BeCd₄Te₅ (space group I4̄)
functional: hybrid DFT (HSE06)
computed E_g^dir: 1.92 eV
density: 5.65 g/cm^3
formation energy with respect to competing phases: 18 meV per atom

Cu₂Y₂Te (space group P6̄m2)
functional: PBEsol + SOC
rms Fermi velocity √⟨v_F²⟩: 0.37 ×10⁶ m/s
Allen–Dynes logarithmically averaged phonon energy: 11 meV
α²F(ω)/ω-weighted RMS phonon energy: 14 meV
EPC constant λ × second moment of the phonon energy ⟨ω²⟩: 74 meV²
phonon energy ħω where cumulative λ(ω) reaches λ/2: 12 meV
phonon cutoff energy: 32 meV

lanthanum aluminate (110) [Pm3̄m]/copper aluminum diselenide (110) [I4̄2d] stack
functional: r2SCAN+rVV10 with HSE06 band edges
VBM of LaAlO₃ relative to CuAlSe₂: -3.11 eV
CBM of LaAlO₃ relative to CuAlSe₂: -0.55 eV

Cd₃MgSi₄As₈ (space group P1)
functional: HSEsol
computed band gap: 1.82 eV

(111)-oriented WTiO₄ surface (space group Cmmm), 2 O termination above TiW
functional: r2SCAN+U
surface energy γ: 1.38 J/m²

MgIr2Cu (space group C2/m)
functional: DFT (r2SCAN)
lightness (L*): 81
CIELAB a*: 3
CIE 1976 b* coordinate: -1
chroma C*: 3

C₈H₆EuNO₈ (space group P1̄)
functional: r2SCAN+rVV10
C44: 13.3 GPa
C55: 13.1 GPa
C66: 12.6 GPa
C14: 4.5 GPa
C15: 7.7 GPa
C16: 7.8 GPa

Sr3RhIn3Sn2 (space group P-62m)
functional: DFT-PBEsol
volume per atom: 26.7 A^3/atom